Computed values

Crystal  Symmetry  Method  Result
monoclinic C₁₄H₁₀N₄S₂  P2₁/c  r²SCAN+rVV10 shifted to the HSE06 gap  RI at 589 nm (almost normal to the bc plane) 1.68; refractive index for 589 nm light polarised parallel to the b-axis 2.16; n(589 nm) at 7° from c 2.62
FrGdS2  R-3m  r²SCAN+rVV10 shifted to the HSE06 gap  ordinary refractive index at 589 nm 2.36; index of refraction along c at a wavelength of 589 nm 2.29
hexagonal LaCeH₂Se₂  P-6m2  r²SCAN shifted to the HSE06 gap  ordinary refractive index at 589 nm 2.55; index of refraction along c at a wavelength of 589 nm 2.51
PrSbO4  P21/c  r²SCAN shifted to the HSE06 gap  refractive index for 589 nm light polarised parallel to the b-axis 1.90; RI at 589 nm (vibration direction 6° from a) 1.92; refractive index (589 nm, nearly ⊥ ab plane) 1.95
rhombohedral Tl₂InNpI₆  R3  r²SCAN+rVV10 shifted to the HSE06 gap  ordinary refractive index at 589 nm 2.20; index of refraction along c at a wavelength of 589 nm 2.18
monoclinic rubidium copper trichloride (RbCuCl₃)  C2/c  r²SCAN shifted to the HSE06 gap  RI at 589 nm (vibration direction 44° from a) 1.76; real part of the refractive index at 589 nm with the electric field 8° off the b axis 1.85; n(589 nm) at 43° from c 1.94
PaPuGe2O8  I-4m2  r²SCAN shifted to the HSE06 gap  ordinary refractive index at 589 nm 2.34; index of refraction along c at a wavelength of 589 nm 2.48
orthorhombic Ca₂NpTcN₅  Cmc2₁  r²SCAN shifted to the HSE06 gap  index of refraction along a at a wavelength of 589 nm 2.93; refractive index for 589 nm light polarised parallel to the b-axis 2.94; index of refraction along c at a wavelength of 589 nm 2.86
defect chalcopyrite CdAl2Te4  I-4  r²SCAN+rVV10 shifted to the HSE06 gap  ordinary refractive index at 589 nm 2.95; index of refraction along c at a wavelength of 589 nm 2.94
rhombohedral ZnMn₂GeO₆  R3  r²SCAN+U shifted to the HSE06 gap  ordinary refractive index at 589 nm 3.56; index of refraction along c at a wavelength of 589 nm 3.24
tetragonal PbPdCl₄  I-4m2  r²SCAN shifted to the HSE06 gap+SOC  ordinary refractive index at 589 nm 2.26; index of refraction along c at a wavelength of 589 nm 2.04
trigonal K₃TlCo₂F₉  P-3m1  r²SCAN+U shifted to the HSE06 gap  ordinary refractive index at 589 nm 1.79; index of refraction along c at a wavelength of 589 nm 1.72
trigonal ferric arsenate (FeAsO₄)  P3₁21  r²SCAN+U shifted to the HSE06 gap  ordinary refractive index at 589 nm 1.79; index of refraction along c at a wavelength of 589 nm 1.83
Sc2TiO5  Cmc21  r²SCAN shifted to the HSE06 gap  index of refraction along a at a wavelength of 589 nm 2.04; refractive index for 589 nm light polarised parallel to the b-axis 2.09; index of refraction along c at a wavelength of 589 nm 2.05
Cd3PI2Br  Pm  r²SCAN+rVV10 shifted to the HSE06 gap  RI at 589 nm (vibration direction 21° from a) 2.39; n(589 nm) at 22° from c 2.44; refractive index for 589 nm light polarised parallel to the b-axis 2.44
Ba2YPuO6  C2/m  r²SCAN shifted to the HSE06 gap  refractive index for 589 nm light polarised parallel to the b-axis 2.04; RI at 589 nm (almost normal to the bc plane) 2.05; n(589 nm) at 9° from c 2.06
triclinic C₂₂H₂₄O₁₆Sm₂  P-1  r²SCAN+rVV10 shifted to the HSE06 gap  RI at 589 nm (vibration direction 10° from a) 1.58; real part of the refractive index at 589 nm with the electric field 31° off the b axis 1.81; n(589 nm) at 41° from c 1.83
trigonal ZnIrF₆  P-31c  r²SCAN shifted to the HSE06 gap  ordinary refractive index at 589 nm 1.72; index of refraction along c at a wavelength of 589 nm 1.76
orthorhombic EuB₅O₇F₃  Cmc2₁  r²SCAN shifted to the HSE06 gap  index of refraction along a at a wavelength of 589 nm 1.56; refractive index for 589 nm light polarised parallel to the b-axis 1.50; index of refraction along c at a wavelength of 589 nm 1.55
monoclinic FeInCrF₆  C2  r²SCAN+U shifted to the HSE06 gap  index of refraction along c at a wavelength of 589 nm 1.68; index of refraction along a at a wavelength of 589 nm 1.69; refractive index for 589 nm light polarised parallel to the b-axis 1.70
monoclinic Rb₃Ac₂US₆  C2/m  r²SCAN+rVV10 shifted to the HSE06 gap  refractive index for 589 nm light polarised parallel to the b-axis 1.92; index of refraction along a at a wavelength of 589 nm 1.93; RI (λ = 589 nm, ⊥ ab plane) 2.03
orthorhombic Ag₂AlF₅  Cmcm  r²SCAN shifted to the HSE06 gap  index of refraction along a at a wavelength of 589 nm 1.63; refractive index for 589 nm light polarised parallel to the b-axis 1.60; index of refraction along c at a wavelength of 589 nm 1.60
monoclinic Li₃NdPm₂Te₆  C2/m  r²SCAN+rVV10 shifted to the HSE06 gap  RI (λ = 589 nm, ⊥ ab plane) 3.13; refractive index for 589 nm light polarised parallel to the b-axis 3.36; index of refraction along a at a wavelength of 589 nm 3.36
monoclinic PdSCl₄  C2/c  r²SCAN+rVV10 shifted to the HSE06 gap  n(589 nm) at 31° from c 1.31; refractive index for 589 nm light polarised parallel to the b-axis 1.42; RI at 589 nm (vibration direction 45° from a) 1.81
ZnTa2O6  P42/mnm  r²SCAN shifted to the HSE06 gap  ordinary refractive index at 589 nm 2.20; index of refraction along c at a wavelength of 589 nm 2.27
monoclinic bismuth metaphosphate (BiP₃O₉)  P2₁/c  r²SCAN shifted to the HSE06 gap+SOC  RI at 589 nm (vibration direction 9° from a) 1.76; refractive index for 589 nm light polarised parallel to the b-axis 1.77; refractive index (589 nm, nearly ⊥ ab plane) 1.78
monoclinic C₁₁H₄O₃S₂  P2₁  r²SCAN+rVV10 shifted to the HSE06 gap  RI at 589 nm (vibration direction 23° from a) 1.58; n(589 nm) at 15° from c 2.48; refractive index for 589 nm light polarised parallel to the b-axis 3.07
monoclinic KNaZnS₂  C2/c  r²SCAN+rVV10 shifted to the HSE06 gap  refractive index for 589 nm light polarised parallel to the b-axis 2.00; refractive index along a* (λ = 589 nm) 2.01; index of refraction along c at a wavelength of 589 nm 2.09
C16H16O2  P21/c  r²SCAN+rVV10 shifted to the HSE06 gap  RI at 589 nm (vibration direction 15° from a) 2.85; n(589 nm) at 42° from c 2.05; refractive index for 589 nm light polarised parallel to the b-axis 2.32
LaTiF7  P21/c  r²SCAN shifted to the HSE06 gap  refractive index for 589 nm light polarised parallel to the b-axis 1.55; n(589 nm) at 14° from c 1.56; RI at 589 nm (vibration direction 15° from a) 1.57
monoclinic CaAg₂TiF₈  P2/m  r²SCAN shifted to the HSE06 gap  RI at 589 nm (vibration direction 34° from a) 1.62; refractive index for 589 nm light polarised parallel to the b-axis 1.64; n(589 nm) at 37° from c 1.72
orthorhombic rubidium tetrafluoroferrate(III) (RbFeF₄)  Pbcm  r²SCAN+U shifted to the HSE06 gap  index of refraction along a at a wavelength of 589 nm 1.57; refractive index for 589 nm light polarised parallel to the b-axis 1.52; index of refraction along c at a wavelength of 589 nm 1.53